Simulation summary

SevenNet-0+D3(BJ) (machine-learned potential) run on orthorhombic BiF₆NS₂ in Cmmm, #65 (remark: doubtful: it relaxed to a cell whose proportions differ from the given one's by over 8%) finished: unit cell volume (Z = 2) = 317.7 Å³, volume per atom = 15.88 Å³
SevenNet-l3i5+D3(BJ) (machine-learned potential) run on trigonal O₈Si₃Ti in P3m1, #156 finished: unit cell volume = 226.5 Å³, number of formula units Z = 1
r2SCAN run on Sn3CoNi12 in P4/mmm finished: unit cell volume = 194.0 Å³, number of atoms in the cell = 16
r2SCAN run on orthorhombic Ag₂Ca₇Pd₂ in Imm2, #44 finished: unit cell volume = 630.1 Å³, number of formula units Z = 2
PBE run on cubic CeS in Fm3̄m, #225 finished: unit cell volume (Z = 4) = 185.0 Å³
MACE-MPA-0+D3(BJ) (machine-learned potential) run on HoSCl in Pmmn finished: unit cell volume (6 atoms) = 156.3 Å³, volume per atom = 26.05 Å³
PBEsol run on monoclinic Cl₂HgO₂Sr₂ in C2/m, #12 finished: unit cell volume = 302.0 Å³, number of formula units Z = 2, volume per atom = 21.57 Å³
PBEsol run on cubic CuInMgPt in F4̄3m, #216 finished: unit cell volume = 256.5 Å³, number of formula units Z = 4
LDA run on YTiNbO6 in P21/c finished: unit cell volume (36 atoms) = 405.0 Å³
LDA run on monoclinic Mo₃S₆Se₂W in Cm, #8 finished: unit cell volume (24 atoms) = 424.0 Å³
PET-OMat-S (machine-learned potential) run on tetragonal ordered NiGe₀.₅Si₀.₅ in P4/nmm, #129 finished: unit cell volume (8 atoms) = 99.17 Å³
PBEsol run on monoclinic Ca₂O₈Sn₃ in C2/m, #12 finished: unit cell volume = 360.9 Å³, number of atoms in the cell = 26, volume per atom = 13.88 Å³
r2SCAN run on trigonal AlAs₂Ga₂P in P3m1, #156 finished: unit cell volume (6 atoms) = 131.7 Å³
r2SCAN run on trigonal BaCa₂Mg₆N₆ in P3̄1m, #162 finished: unit cell volume = 211.5 Å³, number of atoms in the cell = 15
r2SCAN run on tetragonal Mo₂NbTi in P4/mmm, #123 finished: unit cell volume (Z = 1) = 64.76 Å³, volume per atom = 16.19 Å³
LDA run on LiRbTe in F-43m finished: unit cell volume (12 atoms) = 439.2 Å³
r2SCAN run on NaGaSi in P63/mmc finished: unit cell volume (6 atoms) = 135.3 Å³
r2SCAN run on tetragonal BaIrP₂Rh in I4̄m2, #119 finished: unit cell volume (10 atoms) = 198.9 Å³
r2SCAN run on monoclinic Rh₂Sn₅ in C2/c, #15 finished: unit cell volume = 603.1 Å³, number of formula units Z = 4
r2SCAN run on tetragonal AuBe₂ in I4/mmm, #139 finished: unit cell volume (6 atoms) = 74.04 Å³, volume per atom = 12.34 Å³
optB88-vdW run on YCuIn5 in P4/mmm finished: unit cell volume (7 atoms) = 166.3 Å³, volume per atom = 23.75 Å³
r2SCAN run on La2Pd2Cd in P4/mbm finished: unit cell volume (10 atoms) = 247.4 Å³
r2SCAN run on orthorhombic Cd₃PbSSe₂Te in Fmm2, #42 finished: unit cell volume = 2038 Å³, number of atoms in the cell = 64
PET-OMAD-S (machine-learned potential) run on cubic AuBr in F4̄3m, #216 finished: unit cell volume (8 atoms) = 226.3 Å³